Mg$_{14}$NiVO$_{16}$ (space group P4/mmm, #123) / r²SCAN+U / number of electrons in occupied 3d states per Ni atom: 8.2 / normalized first moment of the occupied Ni 3d projected density of states about the VBM: -5.07 eV / number of electrons in occupied 3d states per V atom: 3.6 / normalized first moment of the occupied V 3d projected density of states about the VBM: -1.10 eV / number of electrons in occupied 2p states per O atom: 5.5 / normalized first moment of the occupied O 2p projected density of states about the VBM: -4.97 eV
α-germanium monosulfide / HSE06+D3 (remark: D3 may have made this false) / calculated band-gap energy: 1.77 eV; vs lab value: band gap = 1.8 eV (orthorhombic)
Na$_{2}$PdP$_{2}$O$_{7}$ (space group C2/c, #15), N dopant on an O site, crystallographic site 4e, x/a = 0, y/b = 0.53, z/c = 0.25 / r²SCAN with HSE06 band edges (remark: further charges may be stable) / spectral width of the emission at T = 300 K (e⁻ capture, initial q = 0): 0.63 eV
I4/mmm TaNi$_{2}$(110)/Pm-3m PrHg(110) / r²SCAN+rVV10 / work of separation W$_{sep}$: 2.74 J/m² / minimum distance across the interface d$_{min}$: 2.69 angstrom / contact potential difference Φ(TaNi$_{2}$) − Φ(PrHg): 1.48 eV
Ba$_{2}$YCu$_{2}$InO$_{7}$ (space group P4/mmm, #123) / r2SCAN meta-GGA / elastic stiffness constant C$_{11}$: 235 GPa / elastic stiffness constant C$_{12}$: 99.0 GPa / elastic stiffness constant C$_{13}$: 61.5 GPa / elastic stiffness constant C$_{33}$: 159 GPa / elastic stiffness constant C$_{44}$: 50.5 GPa / elastic stiffness constant C$_{66}$: 78.9 GPa
TaGe$_{9}$ (space group Cmmm, #65) / r2SCAN meta-GGA / density: 6.26 g/cm^3 / formation energy with respect to competing phases: 86 meV per atom / atomisation energy per atom: 4.27 eV per atom / density of states at the Fermi energy: 0.12 per eV per atom
Zr$_{2}$TiSe$_{4}$Te$_{2}$ (space group C2/m, #12) / optB86b-vdW / D(E) averaged from about 0.2 eV below to about 0.2 eV above E$_{F}$: 0.275 states/eV per atom
LiPdIn$_{2}$ (space group Fm-3m, #225) / r2SCAN meta-GGA / average volume per atom: 17.6 A^3/atom
Mg$_{3}$Al$_{14}$O$_{24}$ (space group Cm, #8), Be dopant on an Al site, Wyckoff position 2a (0.67, 0, 0.67) / r²SCAN with HSE06 band edges (remark: further charges may be stable) / number of unpaired electrons per defect of charge 0: 1 / number of unpaired electrons per defect of charge -1: 0.00
Hf$_{2}$Cr$_{2}$C$_{3}$ (space group C2/m, #12) / r2SCAN meta-GGA / average volume per atom: 11.8 A^3/atom
MgAgSb (space group I-4c2) / r²SCANh / net magnetic moment μ: 0.00 μB per atom
P63/m Si3N4(10-10) on P-3m1 SrMg2Sb2(10-11) / r²SCAN+rVV10 / work of separation W$_{sep}$: 1.81 J/m² / minimum distance across the interface d$_{min}$: 2.02 angstrom / potential step due to the interface dipole: 1.29 eV